First-principles data

Compound & Symmetry & Case & Method & Remark & Result \\
\hline
SrSbSe$_2$F & P4/nmm & conduction-band electrons & HSE06 + spin-orbit coupling & - & Seebeck coefficient at 300 K (doping 1e+19 per cm³) -130 μV/K; Seebeck coefficient at 300 K (doping 1e+20 per cm³) -46 μV/K; Seebeck coefficient at 300 K (doping 1e+21 per cm³) -44 μV/K \\
Ba$_3$SrSn$_2$O$_6$ & P-3m1 & conduction-band electrons & HSE06 + spin-orbit coupling & - & Seebeck coefficient at 300 K (doping 1e+18 per cm³) -498 μV/K; Seebeck coefficient at 300 K (doping 1e+19 per cm³) -303 μV/K; Seebeck coefficient at 300 K (doping 1e+20 per cm³) -128 μV/K; Seebeck coefficient at 300 K (doping 1e+21 per cm³) -55 μV/K \\
BaGaAlSe4 & P4/nbm & holes & r2SCAN + spin-orbit coupling & - & Seebeck coefficient at 300 K (doping 1e+18 per cm³) 522 μV/K; Seebeck coefficient at 300 K (doping 1e+19 per cm³) 331 μV/K; Seebeck coefficient at 300 K (doping 1e+20 per cm³) 175 μV/K; Seebeck coefficient at 300 K (doping 1e+21 per cm³) 60 μV/K \\
Rb$_2$As$_3$ & Fmmm & p-type transport & HSE06 + spin-orbit coupling & - & Seebeck coefficient at 300 K (doping 1e+18 per cm³) 433 μV/K; Seebeck coefficient at 300 K (doping 1e+19 per cm³) 241 μV/K; Seebeck coefficient at 300 K (doping 1e+20 per cm³) 88 μV/K; Seebeck coefficient at 300 K (doping 1e+21 per cm³) 25 μV/K \\
SrZnPF & P4/nmm & p-type transport & HSE06 + spin-orbit coupling & - & Seebeck coefficient at 300 K (doping 1e+18 per cm³) 623 μV/K; Seebeck coefficient at 300 K (doping 1e+19 per cm³) 425 μV/K; Seebeck coefficient at 300 K (doping 1e+20 per cm³) 231 μV/K; Seebeck coefficient at 300 K (doping 1e+21 per cm³) 54 μV/K \\
Ba$_3$Rh(CN)$_3$ & P6$_3$/m & conduction-band electrons & r2SCAN + spin-orbit coupling & The undoped crystal's own electrons and holes change the coefficient by 10 μV/K or more up to 10¹⁸ per cm³ at 600 K and up to 10¹⁹ at 900 K, and the second set's often at heavier doping and lower temperature too. Those values hang on the gap, and on giving electrons and holes the same relaxation time. r2SCAN usually makes a gap too narrow. HSE06 gives these bands a gap of 0.97 eV & Seebeck coefficient at 300 K (doping 1e+18 per cm³) -462 μV/K; Seebeck coefficient at 300 K (doping 1e+19 per cm³) -268 μV/K; Seebeck coefficient at 300 K (doping 1e+20 per cm³) -104 μV/K \\
Hg$_3$O$_2$Cl$_2$ & P2$_1$/c & conduction-band electrons & HSE06 + spin-orbit coupling & - & Seebeck coefficient at 300 K (doping 1e+18 per cm³) -320 μV/K; Seebeck coefficient at 300 K (doping 1e+19 per cm³) -140 μV/K; Seebeck coefficient at 300 K (doping 1e+20 per cm³) -37 μV/K \\
YPSe$_3$S & P-1 & conduction-band electrons & HSE06 + spin-orbit coupling & - & Seebeck coefficient at 300 K (doping 1e+18 per cm³) -539 μV/K; Seebeck coefficient at 300 K (doping 1e+19 per cm³) -342 μV/K; Seebeck coefficient at 300 K (doping 1e+20 per cm³) -160 μV/K; Seebeck coefficient at 300 K (doping 1e+21 per cm³) -44 μV/K \\